Compound  Space group  Case  experiment  Theory  Remark  Result
triclinic C14H10O2N2Cl2  P-1  -  -  r2SCAN + SOC  -  spin splitting of the valence band 0.00 meV; valence-band spin-splitting constant 0.00 eV Å; magnitude of the conduction-band spin splitting 0.00 meV; conduction-band spin-splitting coefficient α 0.00 eV Å
Ca2TiPt7P3  I-4m2  -  -  DFT-r2SCAN  -  plasma frequency ωp 2.55 eV; root-mean-square Fermi velocity 3.14 ×10⁵ m/s; bulk resistivity × electron mean free path 26.3 ×10⁻¹⁶ Ω m²; minimum plasma frequency 1.71 eV; ħω_p (max) 2.88 eV; resistivity–mean free path product along the best axis 20.3 ×10⁻¹⁶ Ω m²
monoclinic SrPbHgO2Cl2  Cm  -  -  r2SCAN shifted to the HSE06 gap  -  direct-transition absorption onset at α = 1 × 10⁴ cm⁻¹ 4.11 eV; computed absorption onset relative to the band gap 0.12 eV; direct-transition absorption onset at α = 10 × 10⁴ cm⁻¹ 4.69 eV; linear absorption coefficient (direct transitions, 589 nm) 0.00 per μm; η_max of an ideal 0.5 μm thick solar cell (direct transitions only) 0.0 %
orthorhombic ordered W0.5Mo0.5  Cmmm  (010) face, WMo termination above WMo  -  DFT-r2SCAN  -  work function 4.70 eV
trigonal HgAs2O6  P-31m  for T = 300 K  -  DFT-r2SCAN  -  lattice contribution to the thermal conductivity along a within one grain of size 100 nm 9.1 W m-1 K-1; grain-interior phonon thermal conductivity parallel to b at 100 nm grain size 9.1 W m-1 K-1; c-axis lattice thermal conductivity of a single 100 nm grain 2.6 W m-1 K-1
tetragonal Y2PdZn4Ga3  P-4m2  -  -  DFT-r2SCAN  -  Y 4d PDOS at EF (states/eV/Y atom) 0.87; Pd 4d PDOS at EF (states/eV/Pd atom) 0.28; Zn 3d PDOS at EF (states/eV/Zn atom) 0.016; Ga 4s PDOS at EF (states/eV/Ga atom) 0.030; Ga 4p PDOS at EF (states/eV/Ga atom) 0.44
tetragonal LaMg4Sn2  P4_2/mnm  (221) face  -  DFT-r2SCAN  -  r²SCAN adsorption energy E_ads of molecularly adsorbed CH4 -0.27 eV
tetragonal La2MnPt3Ga4  P-4m2  -  -  DFT-r2SCAN  -  formation energy from the elements -0.95 eV per atom
Ra2GdUO6  Fm-3m  -  -  r2SCAN+U  -  5f orbital population per U atom (occupied states) 2.6; occupied U 5f band centre relative to the VBM -1.63 eV; 2p orbital population per O atom (occupied states) 4.9; occupied O 2p band centre relative to the VBM -2.87 eV
tetragonal GeS2  P4_2/nmc  -  GeS2 (amorphous): optical gap = 3.15 eV  GW (G0W0 from r2SCAN)  -  computed band-gap energy 2.74 eV
monoclinic LaYW2C3  Cm  -  -  DFT-r2SCAN  -  electric field gradient (EFG) Vzz at lanthanum nuclei -14.3 ×10²¹ V/m²; η of the EFG at La 0.43; absolute value of the nuclear quadrupole coupling constant of lanthanum 71.4 MHz; frequency of the uppermost La NQR line 15.0 MHz; electric field gradient (EFG) Vzz at yttrium nuclei 4.09 ×10²¹ V/m²; η of the EFG at Y 0.94
delafossite CuCoO2  R-3m  -  -  DFT-HSE06  -  optical dielectric constant 7.01; optical refractive index 2.65; double refraction 0.358; sub-bandgap reflectance 0.204; high-frequency polarizability α∞ 6.25 Å³ per formula unit
orthorhombic Ca2MgSb2  Cmc2_1  positive charge carriers (holes)  -  r2SCAN + SOC  The undoped crystal's own electrons and holes change the coefficient by 10 μV/K or more up to 10¹⁸ per cm³ at 900 K, and the second set's often at heavier doping and lower temperature too. Those values hang on the gap, and on giving electrons and holes the same relaxation time. r2SCAN usually makes a gap too narrow. HSE06 gives these bands a gap of 0.85 eV  600 K Seebeck coefficient when doped to 1e+18 carriers per cubic centimeter 471 μV K⁻¹; 600 K Seebeck coefficient when doped to 1e+19 carriers per cubic centimeter 280 μV K⁻¹; 600 K Seebeck coefficient when doped to 1e+20 carriers per cubic centimeter 128 μV K⁻¹; 600 K Seebeck coefficient when doped to 1e+21 carriers per cubic centimeter 47 μV K⁻¹
monoclinic Co6BP  C2  -  -  DFT-r2SCAN  -  ⟨V_Bader⟩(Co) 9.9 Å³; ⟨V_Bader⟩(B) 7.9 Å³; ⟨V_Bader⟩(P) 12.0 Å³
monoclinic Zn5S2SeTe2  C2/m  -  -  DFT-r2SCAN  -  average volume per atom 20.1 Å3/atom
wurtzite SiC  -  under uniaxial strain of +0.5% in the [11-20] direction  unstrained SiC (4H, P63mc): thermal conductivity = 345 W/(m K) (single crystal, along c, 300 K, semi-insulating); unstrained SiC (6H, P63mc): thermal conductivity = 4.9 W/(cm K) (in the basal plane, 298 K); unstrained SiC (phase not stated): thermal conductivity = 5 W/(cm K) (approximate)  DFT-PBEsol  -  lowest optical phonon frequency at Γ (imaginary shown as negative) 253.2 1/cm; Tr(κL)/3 at 300 K 479.2 W m-1 K-1; phonon thermal conductivity perpendicular to the c-axis at 300 K 504.2 W m-1 K-1; c-axis component of the lattice thermal conductivity tensor at 300 K 429.2 W m-1 K-1; isotopically pure lattice thermal conductivity κ_pure at 300 K, averaged over x, y and z 540.9 W m-1 K-1
cubic Ba4Pb3Ti4Nb4O24  P-43m  (310) face  -  DFT-r2SCAN  -  surface energy 1.06 J/m2
TiN(001) on top of Ti-terminated Ti3AlC2(0001)  -  -  -  r2SCAN+rVV10  -  ideal work of separation 2.83 J/m2; work of adhesion (lesser of the work of separation and twice the metal surface energy) 2.83 J/m2; equilibrium contact angle 54 deg; metal–substrate distance 2.15 Å
Fe4O3F5  Cmcm  -  -  r2SCAN+U  -  u_rms(Fe) along a at 298 K 0.077 Å; rms displacement u_rms of Fe along [010] at T = 298 K 0.071 Å; Fe c-axis RMS displacement at 298 K 0.070 Å; u_rms(O) along a at 298 K 0.103 Å; rms displacement u_rms of O along [010] at T = 298 K 0.068 Å; O c-axis RMS displacement at 298 K 0.074 Å
monoclinic HgMoO4  P2/c  -  -  DFT-r2SCAN  -  formation energy from the elements -1.54 eV per atom
Mg8Ir2Cu  C2/m  -  -  DFT-r2SCAN  -  L* (CIELAB colour) 82; redness (a*) 0.00; b* -1; C* (CIELAB color) 1
rhombohedral Rb3TlRe4Se10  R3  -  -  r2SCAN+rVV10  -  theoretical density 6.23 g/cm^3; decomposition energy (negative if stable) 29 meV/atom; energy of cohesion 4.26 eV per atom
orthorhombic NiPu2ZrS5  Cmc2_1  -  -  DFT-r2SCAN  -  formation energy from the elements -1.82 eV per atom
tetragonal CsZn4P3  P4/mmm  -  -  perturbation theory (r2SCAN)  -  optical dielectric constant (AMSET input) 8.7